Simulation summary

Compound  Symmetry  Case  measured  Functional  Remark  Result
vacancy-ordered double perovskite Cs$_2$TiBr$_6$  -  -  -  r²SCAN+rVV10  -  energy above hull 0.0 meV/atom; cohesive energy 3.47 eV/atom; density 4.40 g/cm³
half-Heusler ScPdSb  F-43m  -  -  r²SCAN+rVV10  -  shear modulus 52 GPa; Young's modulus 135 GPa
K$_3$La$_3$SnS$_8$  R-3m  -  -  r²SCAN+rVV10  -  electron mass (in the ab plane) 0.33 m_e; electron mass (along c) 1.3 m_e
CaHfS$_3$  Pnma  hafnium-on-calcium antisite, at the defect's most favorable μ limit  -  r²SCAN with HSE06 band edges  -  formation energy with Fermi level at valence band top (charge +2) -3.03 eV; formation energy with Fermi level at valence band top (charge +1) -0.82 eV; formation energy with Fermi level at valence band top (charge 0) 1.48 eV; formation energy with Fermi level at valence band top (charge -1) 4.11 eV; formation energy with Fermi level at valence band top (charge -2) 6.89 eV
La$_2$MgZn$_3$Ge$_4$  P-4m2  -  -  r²SCAN  -  mean Bader charge (La) 1.50 e; mean Bader charge (Mg) 1.54 e; mean Bader charge (Zn) 0.02 e; mean Bader charge (Ge) -1.15 e
MgSiO$_3$  C2/m  biaxial ε$_∥$ = +0.8%, (001) plane  -  r²SCAN  -  longest distance from O to its first shell of neighbours 1.705 Å; strain normal to the (001) plane -0.263 %
CaTi$_2$Au$_3$  P4/mmm  -  -  GGA-PBEsol  -  lowest optical phonon at the zone centre (negative if imaginary) 51.24 cm⁻¹
chalcopyrite CdGeP2  I-42d  on the r2SCAN structure  band gap = 1.8 eV  PBE0  -  calculated least direct gap 2.29 eV
Sr$_2$IrSn$_2$  C2/m  -  -  r²SCAN  -  mean interband ε2 from 800 to 2500 nm 20
Cs$_2$RaI$_4$  C2/m  -  -  r²SCAN+rVV10 shifted to the HSE06 gap  -  refractive index at 589 nm (at 21° from a) 1.85; refractive index at 589 nm (along b) 1.87; refractive index at 589 nm (at 45° from c) 1.87
Hf$_4$NbCN$_4$  R3m  -  -  MACE-MPA-0 (machine-learned potential)  -  formation energy -1.53 eV/atom
Zr$_4$RuRh$_3$  I4/mmm  -  -  r²SCAN  -  width of hyperbolic range 0.00 eV; mean interband ε2 from 800 to 2500 nm 29
HgZn$_4$Te$_5$  I-4m2  -  -  Stillinger-Weber (force field)  -  lowest optical phonon at the zone centre (negative if imaginary) 35.98 cm⁻¹
AlTaO$_4$  I4$_1$md  -  -  r²SCAN  -  field gradient Vzz (Al) 0.30 ×10²¹ V/m²; field gradient's asymmetry (Al) 0.12; quadrupole coupling size (Al) 1.05 MHz; highest NQR line (Al) 0.313 MHz; field gradient Vzz (Ta) 18.0 ×10²¹ V/m²; field gradient's asymmetry (Ta) 0.67
HPTeO5  P-1  -  -  r²SCAN  -  field gradient Vzz (H) 3.39 ×10²¹ V/m²; field gradient's asymmetry (H) 0.13; quadrupole coupling size (H) 0.234 MHz; highest NQR line (H) 0.184 MHz; field gradient Vzz (P) 1.18 ×10²¹ V/m²; field gradient's asymmetry (P) 0.47
SrMnTi(PO4)3  Cc  -  -  r²SCAN+U  -  energy above hull 21 meV/atom; density 3.36 g/cm³
La$_4$NiO$_8$  Cmmm  -  -  r²SCAN+SOC  -  valence spin splitting 0.00 meV; valence spin splitting coefficient α 0.00 eV Å; conduction spin splitting 0.00 meV; conduction spin splitting coefficient α 0.00 eV Å
beta-MoSi2  P6222  Mo 3d core level, reference: molybdenum, in space group 229  -  r²SCAN  -  binding energy from the valence band top 227.94 eV; binding energy shift 0.04 eV; initial state part of the shift -0.11 eV; screening part of the shift 0.14 eV
2-MnP$_4$  -  -  density = 4.065 g/cm³ (triclinic 2-layer (2L), 298 K, X-ray density)  r²SCAN  -  energy above hull 9 meV/atom; cohesive energy 3.69 eV/atom; density 4.09 g/cm³
Mo3N2  C2/m  -  -  r²SCAN  -  magnetic moment 0.00 μB/atom
BaCu$_2$O$_2$  I4$_1$/amd  sulfur substitutional on oxygen, substitution level 1/12  -  GGA-PBEsol  doubtful: it relaxed to a cell whose proportions differ from the given one's by over 8%  calculated widest gap near the Fermi level 1.306 eV; calculated gap between filled and empty levels 1.306 eV
BiSn$_2$Te$_3$  Immm  -  -  r²SCAN+rVV10  -  bulk modulus 48 GPa
Rb$_3$CuCd$_2$Cl$_9$  P-3m1  -  -  r²SCAN+rVV10  -  site moments (Cu) 0.55 μB
Cs2TlPu3O12  C2/m  -  -  HSE  -  calculated band gap 2.13 eV